1. BeB2H6 in No. 72: r2SCAN+rVV10 shortest B–H bond length 1.20 Å, shortest Be–H bond length 1.66 Å
2. tetragonal Bi2O2Se(103)/cubic ZnS(110) interface: r2SCAN+rVV10 with HSE06 band edges valence band offset ΔEv (positive if lower in the substrate) 0.611 eV, conduction band offset ΔEc (positive if lower in the substrate) -1.84 eV
3. BiRuO4 in No. 63: r2SCAN magnitude of the Ru spin magnetic moment with spin-orbit coupling 1.11 μ_B
4. YScCu2Ga2 in No. 164, Ti substitutional on Sc, on 1 of 6 sublattice sites: optPBE-vdW density of electronic states g(E) within roughly 0.4 eV on either side of the Fermi level 0.606 states/eV per atom